Calculated properties

Calculations on Cu2Pt(NH3)2(CN)6 [#164] with r2SCAN+rVV10 yield a gap slope with pressure of 70.0 meV/GPa, a calculated gap slope with log volume of -1.27 eV, a calculated least direct gap slope with log volume of -1.27 eV and a hydrostatic bulk modulus of 18.2 GPa.

With r2SCAN+rVV10, we obtain for Sr3CaSe4 [Cmmm] a gap slope with pressure of -45.5 meV/GPa, a calculated gap slope with log volume of 2.20 eV, a calculated least direct gap slope with log volume of 2.19 eV and a hydrostatic bulk modulus of 48.3 GPa.

With r²SCAN, we obtain for H4 Mg1 Rb2 [#62] a gap slope with pressure of 70.1 meV/GPa, a calculated gap slope with log volume of -0.95 eV, a calculated least direct gap slope with log volume of -0.45 eV and a hydrostatic bulk modulus of 13.6 GPa.

With r2SCAN+rVV10, we obtain for C5H8BrIN2OS [#2] a gap slope with pressure of -46.1 meV/GPa, a calculated gap slope with log volume of 0.52 eV, a calculated least direct gap slope with log volume of 0.52 eV and a hydrostatic bulk modulus of 11.4 GPa.